DFT results

- In2Cr2Ti4N5 (P-3m1, No. 164): DFT-r2SCAN net moment 0.00 μB/formula unit
- CoNi2Cu2 (R-3m, No. 166): DFT-PBEsol (remark: other calculations of this phase find no net moment) net moment 2.62 μB/formula unit
- NbMnRh2 (P4/mmm): DFT-r2SCAN net magnetic moment 3.8 μB per formula unit
- CaFeOS (P2_1, No. 4): PBE0 magnetic moment 0.00 μB per formula unit